Calculated properties

HfTiB2 (P4/mmm) by r2SCAN => volume of the unit cell 51.63 Å³, number of atoms in the cell 4
YErNi2Sb2 (P-4m2) by PBEsol => unit cell volume 123.0 Å³, number of formula units Z 1
Bi2Ge2O7 (Fd-3m) by r2SCAN => conventional cell volume (Z = 8) 1052 Å³
Cu2AlBS4 (C2) by PBEsol+D3 => unit cell volume (16 atoms) 250.1 Å³, volume per atom 15.63 Å³
cubic perovskite PbVO3 by PBE => conventional cell volume 59.64 Å³, number of formula units Z 1
FeAl2B2 (P4/mbm) by HSE06 (remark: doubtful) => unit-cell volume 97.04 Å³, number of formula units Z 2
Mg2RuB6 (Pbam) by r2SCAN => unit cell volume 335.9 Å³, number of formula units Z 4, volume per atom 9.330 Å³
Ca8PdAu5Zn2 (Fmm2) by r2SCAN+rVV10 => volume of the unit cell 1586 Å³, number of formula units Z 4
ZnAl3 (Pm-3m) by r2SCAN => volume of the conventional unit cell (4 atoms) 62.96 Å³
TlAgTe (Pnma) by r2SCAN+rVV10 => unit cell volume (Z = 4) 332.3 Å³, volume per atom 27.69 Å³
Zr2GeC MAX phase by PBEsol => unit cell volume (8 atoms) 129.0 Å³
CaVSiO4 (Imma) by r2SCAN+U => unit cell volume (Z = 4) 307.2 Å³
chalcopyrite CuAlTe2 by r2SCANh => conventional cell volume (16 atoms) 437.8 Å³, volume per atom 27.36 Å³
Sc3Ru3P2N (P-62m) by PBE => cell volume V (Z = 1) 127.4 Å³
TlOCl (R-3m) by r2SCAN+rVV10 => cell volume (hexagonal axes, Z = 6) 338.4 Å³
Ag3Au6Ga (P21/m) by r2SCAN => cell volume V (20 atoms) 347.2 Å³
GaPH2Br2 (Imm2) by r2SCAN => unit cell volume 274.9 Å³, number of atoms in the cell 12, volume per atom 22.91 Å³
MgHfPtZn (P42/mmc) by PBEsol => unit-cell volume 134.1 Å³, number of formula units Z 2
PbWS4 (I41/a) by PBEsol => cell volume V (24 atoms) 588.3 Å³
K3RhClF5 (Cm) by vdW-DF-cx => unit cell volume (Z = 2) 406.4 Å³
VSCl (C2/m) by r2SCAN+D3(BJ) => conventional cell volume 218.4 Å³, number of formula units Z 4
C30H24CoN4O14 (P-1) by r2SCAN+rVV10 => conventional cell volume (73 atoms) 673.8 Å³
In4Ni4BiSb3 (P-43m) by HSE03 => conventional cell volume (12 atoms) 244.8 Å³, volume per atom 20.40 Å³
ScMn2Co3 (R-3m) by r2SCAN => cell volume V (hexagonal axes) 250.7 Å³, number of atoms in the cell 18, volume per atom 13.93 Å³
Zn6S3Se2Te (P3m1) by PBE => unit cell volume (12 atoms) 273.6 Å³
NiMo8 (I4/mmm) by r2SCAN => cell volume V 272.9 Å³, number of atoms in the cell 18
CsZnGaAs2 (I-4m2) by r2SCAN+rVV10 => volume of the unit cell (10 atoms) 256.2 Å³
SrLaAgAl (F-43m) by HSE06 => volume of the unit cell (Z = 4) 470.5 Å³, volume per atom 29.40 Å³
Lu6PS4 (Cmcm) by HISS => unit-cell volume (Z = 4) 896.0 Å³
Ba2ZrHfO6 (P4/mmm) by PBEsol => volume of the conventional unit cell (10 atoms) 145.3 Å³
In2Sc3P2N3 (C2/m) by r2SCAN => unit cell volume 313.4 Å³, number of atoms in the cell 20, volume per atom 15.67 Å³
HfTaSi2 (R-3m) by PET-OMat-S (machine-learned potential) => volume of the conventional unit cell (hexagonal axes, 12 atoms) 216.4 Å³